DFT results

ordered Mg0.5Zn0.5Te (I-42d, No. 122), Zn on the Te site | DD-RSH-CAM | transition level above valence band (+2/+1): 1.48 eV | transition level below conduction band (+2/+1): 1.87 eV | transition level above valence band (+1/0): 1.60 eV | transition level below conduction band (+1/0): 1.76 eV | transition level above valence band (0/-1): 2.37 eV | transition level below conduction band (0/-1): 0.98 eV
high-temperature YB3H12, B-site vacancy | DFT-HSE06 | transition level above valence band (+1/0): 4.90 eV | transition level below conduction band (+1/0): 0.99 eV | transition level above valence band (0/-1): 5.03 eV | transition level below conduction band (0/-1): 0.86 eV
Ti2PtBa4O10 (Cmce, No. 64), O-site vacancy, site 8f at 0 0.23 0.35 | DFT-HSE06 (remark: further charges may be stable) | transition level above valence band (+2/+1): 2.27 eV | transition level below conduction band (+2/+1): 1.44 eV | transition level above valence band (+1/0): 2.33 eV | transition level below conduction band (+1/0): 1.37 eV
Ca2Al2O5 (Fmmm), Al vacancy, site 8g at 0.32 0 0 | r2SCAN with HSE06 band edges | transition level above valence band (-2/-3): 2.02 eV | transition level below conduction band (-2/-3): 3.14 eV
cubic K3Sb, Sb-site vacancy | DFT-HSE06 | transition level above valence band (+2/+1): 0.66 eV | transition level below conduction band (+2/+1): 0.81 eV | transition level above valence band (+1/0): 1.46 eV | transition level below conduction band (+1/0): 0.01 eV
Te2O5 (P21, No. 4), O-site vacancy, site 2a at 0.17 0.58 0.79 | DD-RSH-CAM (remark: further charges may be stable) | transition level above valence band (+2/0): 1.98 eV | transition level below conduction band (+2/0): 2.30 eV | transition level above valence band (0/-1): 2.88 eV | transition level below conduction band (0/-1): 1.39 eV | transition level above valence band (-1/-2): 3.97 eV | transition level below conduction band (-1/-2): 0.30 eV
4H-SiC (P63mc, No. 186), interstitial C | r2SCAN with HSE06 band edges | transition level above valence band (+2/+1): 1.11 eV | transition level below conduction band (+2/+1): 2.04 eV | transition level above valence band (+1/0): 1.60 eV | transition level below conduction band (+1/0): 1.55 eV | transition level above valence band (0/-1): 2.76 eV | transition level below conduction band (0/-1): 0.38 eV
La5Li5Si4N12 (P-4b2, No. 117), Li-site vacancy, site 8i at 0.12 0.29 0.14 | r2SCAN with HSE06 band edges (remark: further charges may be stable) | transition level above valence band (0/-1): 0.56 eV | transition level below conduction band (0/-1): 2.97 eV
Sn7Ti3O20 (Cmmm, No. 65), interstitial H | r2SCAN with HSE06 band edges (remark: further charges may be stable) | transition level above valence band (+1/0): 3.18 eV | transition level below conduction band (+1/0): 0.52 eV
Al7Sr6O16F (I-42d, No. 122), Cl substituting for O, site 16e at 0.07 0.19 0.31 | r2SCAN with HSE06 band edges | transition level above valence band (+1/0): 3.90 eV | transition level below conduction band (+1/0): 1.36 eV | transition level above valence band (0/-1): 4.17 eV | transition level below conduction band (0/-1): 1.10 eV
MgTa2Ir3Sb3 (Cc), Te on Sb's site, site 4a at 0.27 0.42 0.75 | r2SCAN with HSE06 band edges | transition level above valence band (+1/0): 1.51 eV | transition level below conduction band (+1/0): 0.02 eV
α-CaSiO3 (C2/c, No. 15), P substituting for Si, site 8f at 0.21 0.46 0.12 | r2SCAN with HSE06 band edges | transition level above valence band (+1/-1): 4.77 eV | transition level below conduction band (+1/-1): 1.77 eV
HfSrSi3O9 (P-6c2, No. 188), Nb substituting for Hf | r2SCAN with HSE06 band edges | transition level above valence band (0/-1): 5.29 eV
In2Ag2TeSe3 (C2, No. 5), Se-site vacancy, site 2b at 0 0.76 0.5 | DD-RSH-CAM (remark: further charges may be stable) | transition level above valence band (+2/0): 0.41 eV | transition level below conduction band (+2/0): 0.85 eV | transition level above valence band (0/-1): 1.18 eV | transition level below conduction band (0/-1): 0.08 eV
ordered Ga0.75Al0.25N (Cm, No. 8), N on the Ga site, site 2a at 0 0 0 | r2SCAN with HSE06 band edges | transition level above valence band (+2/+1): 0.61 eV | transition level below conduction band (+2/+1): 3.12 eV | transition level above valence band (+1/0): 1.93 eV | transition level below conduction band (+1/0): 1.80 eV | transition level above valence band (0/-1): 2.50 eV | transition level below conduction band (0/-1): 1.23 eV
C2H8NNaO6P2 (P-1, No. 2), Cl substituting for O, site 2i at 0.24 0.47 0.63 | DFT-HSE06 | transition level above valence band (+1/-1): 4.51 eV | transition level below conduction band (+1/-1): 2.72 eV
Nb2Sr4O9 (P63/m, No. 176), interstitial O | DFT-HSE06 (remark: further charges may be stable) | transition level above valence band (0/-2): 2.70 eV | transition level below conduction band (0/-2): 2.72 eV
Mg2SrSb2 (P-3m1, No. 164), interstitial H | r2SCAN+rVV10 with HSE06 band edges | transition level above valence band (+1/-1): 0.48 eV | transition level below conduction band (+1/-1): 1.02 eV
melt-quenched amorphous gallium-oxygen (40 at.% Ga and 60 at.% O), S substituting for O, mean over sites | DFT-HSE06 (remark: this method failed its lab check; a learned potential made the glass) | transition level above valence band (+2/+1): 2.63 eV | transition level below conduction band (+2/+1): 1.12 eV | transition level above valence band (+1/0): 1.23 eV | transition level below conduction band (+1/0): 2.52 eV | transition level above valence band (+2/0): 1.93 eV | transition level below conduction band (+2/0): 1.82 eV
ZrMgN2 (R-3m, No. 166), interstitial Mg | DFT-HSE06 (remark: further charges may be stable) | transition level above valence band (+2/+1): 2.03 eV | transition level below conduction band (+2/+1): 0.01 eV | transition level above valence band (+1/0): 2.04 eV | transition level below conduction band (+1/0): 0.00 eV
ZrSi2O6 (C2/c, No. 15), P substituting for Si | DD-RSH-CAM (remark: further charges may be stable) | transition level above valence band (+1/0): 7.25 eV | transition level below conduction band (+1/0): 1.93 eV | transition level above valence band (0/-1): 7.77 eV | transition level below conduction band (0/-1): 1.41 eV
Nb3TaLi4O12 (R3, No. 146), W substituting for Ta | DD-RSH-CAM | transition level above valence band (+1/0): 4.68 eV | transition level below conduction band (+1/0): 1.56 eV | transition level above valence band (0/-1): 4.86 eV | transition level below conduction band (0/-1): 1.39 eV | transition level above valence band (-1/-2): 5.26 eV | transition level below conduction band (-1/-2): 0.98 eV
MgCa2BaSi2O8 (P-3, No. 147), Si-site vacancy | DFT-HSE06 | transition level above valence band (0/-1): 3.00 eV | transition level below conduction band (0/-1): 3.93 eV | transition level above valence band (-3/-4): 3.45 eV | transition level below conduction band (-3/-4): 3.48 eV
m-HfO2, Ba–Li defect pair (Ba_{Hf}–Li_{i}) | PBE0 (remark: at or just beyond a band edge in HSE06) | transition level above valence band (-1/-3): 6.09 eV | transition level below conduction band (-1/-3): 0.35 eV